Simulation summary

Within DFT (r2SCAN), Co4SnSb12 (Im-3, cubic) is found to have a DOS at E_F with SOC of 0.34 per eV per atom.
Within DFT (r2SCAN), Pd6SbAs2 (C2/m, monoclinic) is found to have a DOS at E_F with SOC of 0.43 per eV per atom.
Hf2TiNiRh2Al3 (Amm2, orthorhombic) was studied in DFT (r2SCAN), where its DOS at E_F with SOC equals 0.37 per eV per atom and its cohesive energy including spin-orbit coupling equals 5.53 eV atom⁻¹.
Cs2Au3Sb4 (Fmmm, orthorhombic) was studied in r²SCAN+rVV10, where its DOS at E_F with SOC equals 0.28 per eV per atom.
AgHg2InSe4 (Cm) was studied in r²SCAN+rVV10, where its DOS at E_F with SOC equals 0.006 per eV per atom.
Within DFT (r2SCAN), CoIr3 (Cmmm, orthorhombic) is found to have a DOS at E_F with SOC of 0.97 per eV per atom and a cohesive energy including spin-orbit coupling of 5.94 eV atom⁻¹.
Within r²SCAN+rVV10, C15 CsBi2 is found to have a DOS at E_F with SOC of 0.46 per eV per atom.
SrMgPt2Ga2 (P-3m1, trigonal) was studied in DFT (r2SCAN), where its DOS at E_F with SOC equals 0.37 per eV per atom.
Sc4AuS2 (Cmcm, orthorhombic) was studied in DFT (r2SCAN), where its DOS at E_F with SOC equals 0.44 per eV per atom.
Within DFT (r2SCAN), Fe2NiIr6 (P42/mnm) is found to have a DOS at E_F with SOC of 0.82 per eV per atom and a cohesive energy including spin-orbit coupling of 5.85 eV atom⁻¹.
Within DFT (r2SCAN), Pd8GaTe2 (Immm) is found to have a DOS at E_F with SOC of 0.52 per eV per atom.
CaIr2Al9 (P6/mmm, hexagonal) was studied in DFT (r2SCAN), where its DOS at E_F with SOC equals 0.14 per eV per atom and its cohesive energy including spin-orbit coupling equals 4.48 eV atom⁻¹.
Within r²SCAN+U+rVV10, TlAgMnBr6 (P312, trigonal) is found to have a DOS at E_F with SOC of 0.09 per eV per atom.
Pt6ZnGa8 (R-3, rhombohedral) was studied in DFT (r2SCAN), where its DOS at E_F with SOC equals 0.22 per eV per atom.
Remeika phase Pr3Rh4Sn13 was studied in DFT (r2SCAN), where its DOS at E_F with SOC equals 0.31 per eV per atom.
Within DFT (r2SCAN), Au5AlSn (C2/c, monoclinic) is found to have a DOS at E_F with SOC of 0.32 per eV per atom.
FePt12Al3 (P4/mmm, tetragonal) was studied in DFT (r2SCAN), where its DOS at E_F with SOC equals 0.69 per eV per atom and its cohesive energy including spin-orbit coupling equals 5.41 eV atom⁻¹.
Within DFT (r2SCAN), Ca3Pd2Pt (P4/mmm, tetragonal) is found to have a DOS at E_F with SOC of 0.29 per eV per atom.
Within DFT (r2SCAN), ScMgPt2 (P4/mmm, tetragonal) is found to have a DOS at E_F with SOC of 0.30 per eV per atom and a cohesive energy including spin-orbit coupling of 5.11 eV atom⁻¹.
Ti2Ta4W (P-1, triclinic) was studied in DFT (r2SCAN), where its DOS at E_F with SOC equals 1.13 per eV per atom and its cohesive energy including spin-orbit coupling equals 6.69 eV atom⁻¹.
Within DFT (r2SCAN), ZrTa2C2 (Immm, orthorhombic) is found to have a DOS at E_F with SOC of 0.29 per eV per atom and a cohesive energy including spin-orbit coupling of 7.94 eV atom⁻¹.
Hf3NiRh2Ga2Al (Amm2, orthorhombic) was studied in DFT (r2SCAN), where its DOS at E_F with SOC equals 0.50 per eV per atom.
Within DFT (r2SCAN), Ba5Pb3 (I4/mcm, tetragonal) is found to have a DOS at E_F with SOC of 0.33 per eV per atom.
Within DFT (r2SCAN), K2YHfS4 (P2/m, monoclinic) is found to have a DOS at E_F with SOC of 0.31 per eV per atom and a cohesive energy including spin-orbit coupling of 4.85 eV atom⁻¹.